Computed values

Task: estimate the PBEsol result for Heusler MnCo2Si.
Answer: density of states within about 0.2 eV of the Fermi level 0.302 states/eV per atom, mean Fermi velocity 5.132 10⁵ m/s, spin polarisation near the Fermi level 97.57 % and largest spin moment on one atom 2.932 μB
In experiments on it, the ordered moment is 3.57 μB (Heusler, for Mn).

Q: What does BEEF-vdW give for CdLi5 (space group P-62m)?
A: The density of states within about 0.2 eV of the Fermi level is 0.422 states/eV per atom.

Q: What does MS2 give for PtBiTe (space group Pmn21) (uniaxial [001] strain of +0.8%)?
A: The density of states within about 0.2 eV of the Fermi level is 0.527 states/eV per atom.

Q: What does PBEsol give for Cu3Au-type PtCu3?
A: The density of states within about 0.2 eV of the Fermi level is 0.489 states/eV per atom.

Task: estimate the PBEsol+SOC result for Mg6MnAs2 (space group P-62m) (+0.75% uniaxial strain along [0001]).
Answer: density of states within about 0.2 eV of the Fermi level 0.617 states/eV per atom, largest spin moment on one atom 3.399 μB and largest orbital moment on one atom, in size 0.031 μB

Task: estimate the OFR2 result for TiRuPtCu (space group Pmmm) (at 6 GPa).
Answer: density of states within about 0.2 eV of the Fermi level 0.902 states/eV per atom and mean Fermi velocity 2.659 10⁵ m/s

Task: estimate the r²SCAN+SOC result for Nb3Au (space group Pm-3n) (+3% biaxial strain in (111), no Poisson relaxation).
Answer: density of states within about 0.2 eV of the Fermi level 1.463 states/eV per atom, energy relative to the unstrained cell 38.53 meV/atom and mean in-plane stress, positive in tension 10.81 GPa

Task: estimate the HISS result for Ba2SnBi5 (space group I4mm) (on the lattice of Ba2AlBi5).
Answer: density of states within about 0.2 eV of the Fermi level 0.401 states/eV per atom

Q: What does r²SCAN+D3(BJ) give for an Au4Ag3Sn2(110) slab (space group C2/m) (7.7 Å thick)?
A: The density of states within about 0.2 eV of the Fermi level is 0.314 states/eV per atom.

Q: What does LAK give for PbP (space group P-3m1) (remark: doubtful)?
A: The density of states within about 0.2 eV of the Fermi level is 0.525 states/eV per atom.

Q: What does r2SCAN give for the (001) surface of Pd5AuAl6 (space group P2/m) (19.5 Å film)?
A: The density of states within about 0.2 eV of the Fermi level is 0.303 states/eV per atom.

Task: estimate the optPBE-vdW result for Ni2Cu7 (space group Immm) (at the lattice parameters of Ag2Cu7).
Answer: density of states within about 0.2 eV of the Fermi level 0.713 states/eV per atom, spin polarisation near the Fermi level -39.28 % and largest spin moment on one atom 0.329 μB

Task: estimate the HSE03 result for ErAu4 (space group I4/m).
Answer: density of states within about 0.2 eV of the Fermi level 1.174 states/eV per atom, spin polarisation near the Fermi level -76.55 % and largest spin moment on one atom 2.561 μB

Task: estimate the r²SCAN-L result for Ta2Ir5Co (space group Amm2) (under biaxial strain of -1% in the (001) plane).
Answer: density of states within about 0.2 eV of the Fermi level 0.482 states/eV per atom

Q: What does vdW-DF3-opt1 give for WPd4 (space group I4/m) (on the lattice of WNi4)?
A: The density of states within about 0.2 eV of the Fermi level is 0.565 states/eV per atom.

Q: What does PBEsol give for Zr2IrSi2 (space group Immm) (remark: doubtful: the average over energy may be far from the value at the Fermi level itself, and can even change the other way)?
A: The density of states within about 0.2 eV of the Fermi level is 0.556 states/eV per atom.

Task: estimate the r2SCAN result for Ta2CuCS2 (space group P3m1).
Answer: density of states within about 0.2 eV of the Fermi level 0.200 states/eV per atom, Drude plasma energy (mean over directions) 4.062 eV, Drude plasma energy (in the basal plane) 4.860 eV, Drude plasma energy (along c) 1.499 eV, resistivity times mean free path, ρλ (mean over directions) 20.85 10⁻¹⁶ Ω m² and resistivity times mean free path, ρλ (in the basal plane) 14.71 10⁻¹⁶ Ω m²

Task: estimate the r2SCAN result for AuCu2Sn (space group P3m1).
Answer: density of states within about 0.2 eV of the Fermi level 0.351 states/eV per atom, mean Fermi velocity 9.397 10⁵ m/s, elastic constant C11 98.85 GPa, elastic constant C12 97.18 GPa, elastic constant C13 94.41 GPa and elastic constant C33 122.9 GPa

Q: What does MS0 give for SrIn2Bi (space group Pmmn)?
A: The density of states within about 0.2 eV of the Fermi level is 0.336 states/eV per atom.

Q: What does SCAN give for IrAl8 (space group I4/mmm)?
A: The density of states within about 0.2 eV of the Fermi level is 0.417 states/eV per atom.

Task: estimate the AM05+SOC result for SiGe4C (space group P3m1) (at 4.5 GPa).
Answer: density of states within about 0.2 eV of the Fermi level 0.091 states/eV per atom

Task: estimate the rSCAN result for PdSnF6 (space group R-3) (under biaxial strain of -0.75% in the (0001) plane).
Answer: density of states within about 0.2 eV of the Fermi level 0.917 states/eV per atom

Q: What does N12 give for MnBi2O6 (space group P-31m) (remark: not the ground state)?
A: The density of states within about 0.2 eV of the Fermi level is 0.385 states/eV per atom, the spin polarisation near the Fermi level is 1.57 % and the largest spin moment on one atom is 2.479 μB.

Q: What does optB88-vdW give for CoNiCd2 (space group P4/mmm)?
A: The density of states within about 0.2 eV of the Fermi level is 0.866 states/eV per atom and the mean Fermi velocity is 2.391 10⁵ m/s.

Q: What does r²SCAN+rVV10 give for Sc2Ni2Si (space group Immm)?
A: The density of states within about 0.2 eV of the Fermi level is 0.729 states/eV per atom.

Q: What does r2SCAN give for trigonal barium disilicide (space group P-3m1)?
A: The density of states within about 0.2 eV of the Fermi level is 0.285 states/eV per atom and the mean Fermi velocity is 5.728 10⁵ m/s.

Task: estimate the PBEsol result for Mo2Mn3Si (space group R-3m) (at the lattice parameters of Nb2Mn3Si).
Answer: density of states within about 0.2 eV of the Fermi level 1.097 states/eV per atom, spin polarisation near the Fermi level 35.30 % and largest spin moment on one atom 1.363 μB

Task: estimate the LDA result for Y2BiO2 (space group I4/mmm).
Answer: density of states within about 0.2 eV of the Fermi level 0.118 states/eV per atom

Task: estimate the PBEsol+SOC result for FeIrAs (space group P-62m).
Answer: density of states within about 0.2 eV of the Fermi level 0.566 states/eV per atom, largest spin moment on one atom 2.303 μB and largest orbital moment on one atom, in size 0.017 μB

Task: estimate the WC result for In3Sc2Os (space group P4/mmm).
Answer: density of states within about 0.2 eV of the Fermi level 0.517 states/eV per atom

Q: What does optB88-vdW give for a BaAu(100) slab (space group Pnma) (12.4 Å thick)?
A: The density of states within about 0.2 eV of the Fermi level is 0.750 states/eV per atom.

Task: estimate the r2SCAN result for NiAs-type scandium monotelluride.
Answer: density of states within about 0.2 eV of the Fermi level 0.771 states/eV per atom